Q: What does PET-MAD-S 1.6 (machine-learned potential) give for SrPt3Sn2 intermetallic (space group #191)?
A: The unit cell volume is 126.1 Å³ and the number of atoms in the cell is 6.

Q: What does HISS give for AgMgSbO4 (space group #82)?
A: The conventional cell volume is 238.9 Å³, the number of atoms in the cell is 14 and the volume per atom is 17.06 Å³.